NbNiGe (Pnma) | DFT-r2SCAN | unit-cell volume 169.4 Å³ | number of formula units Z 4 | volume per atom 14.12 Å³
In2SnSe (Pmm2) | DFT-r2SCAN | unit-cell volume (Z = 1) 132.9 Å³
NiPb2N2 (Fmmm) | r²SCAN+rVV10 | unit-cell volume 349.8 Å³ | number of formula units Z 4 | volume per atom 17.49 Å³
YCrO4 (I41/amd) | vdW-DF-cx | unit-cell volume (Z = 4) 316.3 Å³